DFT results

We ran r2SCAN with HSE06 band edges on the O self-interstitial (O_i) in post-perovskite MgGeO3 in #63 (in the growth that favours it most) and found that its formation energy E_f of the defect with charge +2 for a Fermi level at the top of the valence band is 2.22 eV, its formation energy E_f of the defect with charge +1 for a Fermi level at the top of the valence band is 1.86 eV, its formation energy E_f of the defect with charge 0 for a Fermi level at the top of the valence band is 3.32 eV, its formation energy E_f of the defect with charge -1 for a Fermi level at the top of the valence band is 7.88 eV and its formation energy E_f of the defect with charge -2 for a Fermi level at the top of the valence band is 11.91 eV.
When the Fe6La2CaBa3O16 (001) surface in #99 (another cut) is calculated with r2SCAN+U (remark: may be polar), the surface energy γ is 1.44 J m-2.
We ran r2SCAN on Zr6PtO in P-1 and found that its B_0 is 114 GPa.
When the TaBa2Li3N4 (10-1) surface in #15 (outermost layer Ba, subsurface N) is calculated with r2SCAN, the outward displacement of the outermost Ba atoms relative to the slab centre is -0.10 Å.
When NiSrO3 in #186 is calculated with r2SCAN+U + SOC, the intrinsic thermopower at 900 K is 145 μV/K.
When ZnMgSe2 in #31 is calculated with r2SCAN and r2SCAN+rVV10 (remark: signs depend on the cell's orientation), the r33^ion is -0.33 pm/V, the r13^ion is -0.06 pm/V, the r51^ion is -0.05 pm/V, the r23^ion is 0.09 pm/V and the r42^ion is 0.07 pm/V.
We ran PBEsol on MgScCu2 in Fm-3m and found that its softest optical mode frequency at q = 0 (negative if unstable) is 99.36 cm⁻¹, its dimensionless electron–phonon coupling λ_el-ph is 0.374 and its electron mean free path λ (300 K) is 6.680 nm.
We ran vdW-DF-cx on Pt4GaSi in P4/mmm and found that its density of states within about 0.4 eV of the Fermi energy is 0.211 states/eV per atom.
When WTiZnBa3O9 in #186 is calculated with r2SCAN, the maximum thickness-shear electromechanical coupling coefficient k² is 1.0 %, the maximum e_31,f is 0.38 C/m2 and the largest energy harvesting figure of merit e_31,f²/ε is 0.71 GPa.
We ran DD-RSH-CAM on Mg on the Hf site (Mg_Hf) in HfMg2O4 in #12 (remark: further charges may be stable) and found that its ε(0/1−) − E_v is 2.68 eV, its E_c − ε(0/1−) is 4.75 eV, its ε(1−/2−) − E_v is 2.77 eV and its E_c − ε(1−/2−) is 4.66 eV.
We ran HSE06 on Cr on the Al site (Cr_Al) in amorphous O-Al-Hf (25 at.% Al and 12.5 at.% Hf, balance O) (remark: this method missed its lab check; a learned potential made the glass) and found that its standard deviation over sites of the vertical charge transition level above the VBM, charge +2 to +1 is 0.43 eV, its standard deviation over sites of the vertical charge transition level above the VBM, charge +1 to 0 is 0.52 eV, its standard deviation over sites of the vertical charge transition level above the VBM, charge 0 to +1 is 0.28 eV and its standard deviation over sites of the vertical charge transition level above the VBM, charge -1 to 0 is 0.38 eV.
We ran r2SCAN on Sc4Rh5Al in P4/mmm and found that its scandium 3d density of states at the Fermi energy per eV per scandium atom is 0.16, its rhodium 4d density of states at the Fermi energy per eV per rhodium atom is 0.22 and its aluminum 3p density of states at the Fermi energy per eV per aluminum atom is 0.22.
We ran HSE06 on the Al3GaN4 (110) surface in #215 (outermost layer GaAlN2, subsurface Al2N2, from the bulk band edges) and found that its surface ionization potential is 6.86 eV.
We ran r2SCAN on Mo6V3Ta2 in #12 and found that its E_form is -0.08 eV per atom.
When AuSbTeO6 in #163 is calculated with r2SCAN, the ε_2 at 3 eV excluding the intraband (Drude) term is 0.59 and the ε_2 at 5 eV excluding the intraband (Drude) term is 1.4.
We ran r2SCAN on the (0001) surface of La2Ni7 in R-3m (ending in Ni over La and, on the other side, ending in La over 3 Ni) and found that its surface energy γ̄ (mean of top and bottom surfaces) is 1.13 J m-2 and its mean tensile surface stress averaged over in-plane directions is 3.3 N/m.
When Ir3Ge in I4/mcm is calculated with r2SCAN, the nearest-neighbour Ir–Ge distance is 2.48 Å.
We ran r2SCAN on BiGaPd2Zr2 in #122 and found that its mean atomic volume is 21.1 Å³ per atom.
When MgCdTe2 in P-3m1 is calculated with r2SCAN+rVV10, the E_form is -0.68 eV per atom.
When Na on the Mo site (Na_Mo) in MoTaN in #129 (1 in 8) is calculated with HSE06, the substitution energy is 4.39 eV.
We ran r2SCAN+rVV10 on amorphous Ge0.27Te0.28Se0.45 (remark: a learned potential made the glass) and found that its high-frequency relative permittivity (ε_∞) is 8.34 and its static dielectric constant ε_0 is 12.5.
When Au3HfTe4 in P-43m is calculated with r2SCAN, the B_0 is 27 GPa.
We ran HSE06 on Cr2Fe3Si3O12 in #9 and found that its calculated minimum vertical gap between the valence and conduction bands is 3.77 eV.
We ran optPBE-vdW on a sheet of NiO2 in #186 (2 layers) and found that its cleavage energy E_cl is 0.39 J m-2.
When La3Si2 in P4/mbm is calculated with BEEF-vdW, with its ensemble's spread, the E_form is -0.62 eV per atom.
When amorphous Sb0.48Se0.52 is calculated with r2SCAN+rVV10 (remark: a learned potential made the glass), the c_v (harmonic, 100 K) is 0.196 J/(g K), the c_v (harmonic, 150 K) is 0.222 J/(g K), the c_v (harmonic, 200 K) is 0.234 J/(g K), the c_v (harmonic, 250 K) is 0.239 J/(g K), the c_v (harmonic, 300 K) is 0.243 J/(g K) and the c_v (harmonic, 400 K) is 0.246 J/(g K).
When Zn3AuIr2Zr3 in #189 is calculated with r2SCAN, the N(E_F) with SOC is 0.49 per eV per atom.
We ran r2SCAN on PtCa2BaO5 in #71 and found that its convex hull distance ΔE_hull is 33 meV atom⁻¹, its cohesive energy E_c is 5.26 eV per atom, its ρ is 6.46 g/cm³ and its ΔE_f with SOC is -2.375 eV per atom.
We ran r2SCAN+rVV10 with HSE06 band edges on Cccm SrGa2Te4(010) on P63/mmc MoSe2(0001) and found that its valence band offset E_v(SrGa2Te4) − E_v(MoSe2) is 1.09 eV and its conduction band offset E_c(SrGa2Te4) − E_c(MoSe2) is 0.539 eV.
When the Th2Sc2CN3 (01-12) surface in #166 is calculated with r2SCAN, the surface energy γ is 0.94 J m-2.
We ran r2SCAN on Ti8N5 in P-4m2 and found that its ρ × λ (worst axis) is 20.7 ×10⁻¹⁶ Ω m².
We ran r2SCAN+rVV10 on NiBi2S5 in #166 and found that its ρ is 5.48 g/cm³, its formation energy ΔE_cp relative to the most competing phases is 264 meV atom⁻¹, its cohesive energy E_c is 3.37 eV per atom and its total density of states (TDOS) at E_F is 0.06 per eV per atom.